| Crystal | Space group | Case | Functional | Remark | Result |
|---|---|---|---|---|---|
| LuAlO3 | Pnma | electrons | HSE06+SOC | - | S (600 K, doping 1e+18 cm⁻³) -480 μV K⁻¹; S (600 K, doping 1e+19 cm⁻³) -286 μV K⁻¹; S (600 K, doping 1e+20 cm⁻³) -125 μV K⁻¹ |
| AgMg2AlTe4 | I-42m | holes | HSE06+SOC | - | S (600 K, doping 1e+18 cm⁻³) 614 μV K⁻¹; S (600 K, doping 1e+19 cm⁻³) 417 μV K⁻¹; S (600 K, doping 1e+20 cm⁻³) 233 μV K⁻¹; S (600 K, doping 1e+21 cm⁻³) 88 μV K⁻¹ |
| tetragonal terbium(III) phosphate | - | conduction-band electrons | DFT-HSE06 | - | S (600 K, doping 1e+18 cm⁻³) -759 μV K⁻¹; S (600 K, doping 1e+19 cm⁻³) -561 μV K⁻¹; S (600 K, doping 1e+20 cm⁻³) -364 μV K⁻¹; S (600 K, doping 1e+21 cm⁻³) -177 μV K⁻¹ |
| BiSe3Y | P21/m, monoclinic | conduction-band electrons | HSE06+SOC | - | S (600 K, doping 1e+18 cm⁻³) -520 μV K⁻¹; S (600 K, doping 1e+19 cm⁻³) -325 μV K⁻¹; S (600 K, doping 1e+20 cm⁻³) -152 μV K⁻¹; S (600 K, doping 1e+21 cm⁻³) -37 μV K⁻¹ |
| C6H2KN3O7 | P21/m, monoclinic | hole transport | r²SCAN+SOC | - | S (600 K, doping 1e+18 cm⁻³) 726 μV K⁻¹; S (600 K, doping 1e+19 cm⁻³) 528 μV K⁻¹; S (600 K, doping 1e+20 cm⁻³) 330 μV K⁻¹; S (600 K, doping 1e+21 cm⁻³) 132 μV K⁻¹ |
| GaAlSe3 | Cc | electrons | HSE06+SOC | - | S (600 K, doping 1e+18 cm⁻³) -527 μV K⁻¹; S (600 K, doping 1e+19 cm⁻³) -332 μV K⁻¹; S (600 K, doping 1e+20 cm⁻³) -159 μV K⁻¹; S (600 K, doping 1e+21 cm⁻³) -50 μV K⁻¹ |
| C6H12Li2O12S2 | P-1, triclinic | conduction-band electrons | r²SCAN+SOC | The electrons are so heavy that they may hop rather than move in bands, which the calculation assumes | S (600 K, doping 1e+18 cm⁻³) -748 μV K⁻¹; S (600 K, doping 1e+19 cm⁻³) -549 μV K⁻¹; S (600 K, doping 1e+20 cm⁻³) -350 μV K⁻¹; S (600 K, doping 1e+21 cm⁻³) -141 μV K⁻¹ |
| B12H12IK3 | R-3m, rhombohedral | conduction-band electrons | HSE06+SOC | - | S (600 K, doping 1e+18 cm⁻³) -475 μV K⁻¹; S (600 K, doping 1e+19 cm⁻³) -281 μV K⁻¹; S (600 K, doping 1e+20 cm⁻³) -112 μV K⁻¹ |
| benitoite-type barium zirconium trisilicate | - | conduction-band electrons | HSE06+SOC | - | S (600 K, doping 1e+18 cm⁻³) -721 μV K⁻¹; S (600 K, doping 1e+19 cm⁻³) -522 μV K⁻¹; S (600 K, doping 1e+20 cm⁻³) -326 μV K⁻¹; S (600 K, doping 1e+21 cm⁻³) -135 μV K⁻¹ |
| ordered Sr0.5Ca0.5O | I41/amd, tetragonal | hole transport | r²SCAN+SOC | - | S (600 K, doping 1e+18 cm⁻³) 843 μV K⁻¹; S (600 K, doping 1e+19 cm⁻³) 645 μV K⁻¹; S (600 K, doping 1e+20 cm⁻³) 448 μV K⁻¹; S (600 K, doping 1e+21 cm⁻³) 258 μV K⁻¹ |
| Rb2PbCr2O8 | R-3m | holes | r²SCAN+SOC | The holes are so heavy that they may hop rather than move in bands, which the calculation assumes | S (600 K, doping 1e+18 cm⁻³) 809 μV K⁻¹; S (600 K, doping 1e+19 cm⁻³) 611 μV K⁻¹; S (600 K, doping 1e+20 cm⁻³) 412 μV K⁻¹; S (600 K, doping 1e+21 cm⁻³) 210 μV K⁻¹ |
| zinc-blende gallium mononitride | F-43m, cubic | conduction-band electrons | HSE06+SOC | - | S (600 K, doping 1e+18 cm⁻³) -375 μV K⁻¹; S (600 K, doping 1e+19 cm⁻³) -188 μV K⁻¹; S (600 K, doping 1e+20 cm⁻³) -59 μV K⁻¹ |